* ZnCdMnNbO6 (P1), spins alternating (010) planes: r2SCAN+rVV10 (remark: doubtful: it includes the strain energy of another functional's geometry) energy relative to the ferromagnetic start -4.40 meV per Mn atom
* Mn2GaLiO6 (R3), no spin: GGA-PBEsol energy relative to the ferromagnetic start 872.9 meV per Mn atom